1. InGa$_{3}$ (P4mm), Sn$_{\mathrm{In}}$ defect, 1 of 8 replaced: HSE06 (remark: doubtful) density of electronic states g(E) within roughly 0.4 eV on either side of the Fermi level 0.337 states/eV per atom
2. NpSi$_{3}$ (P4/mmm), +0.8% (001) biaxial strain: PBEsol+D3(BJ) density of electronic states g(E) within roughly 0.4 eV on either side of the Fermi level 1.091 states/eV per atom, largest local spin magnetic moment μ$_{spin}$ 1.958 μB, strain-induced change in total energy 2.046 meV/atom, average in-plane stress (σ$_{xx}$ + σ$_{yy}$)/2 (tensile > 0) 2.395 GPa
3. MnAu$_{5}$Al (P4/mmm): r2SCAN+rVV10 density of electronic states g(E) within roughly 0.4 eV on either side of the Fermi level 0.300 states/eV per atom, largest local spin magnetic moment μ$_{spin}$ 4.494 μB
4. NiTa$_{2}$S$_{6}$ (P4$_{2}$/mnm): r2SCAN+rVV10 density of electronic states g(E) within roughly 0.4 eV on either side of the Fermi level 0.410 states/eV per atom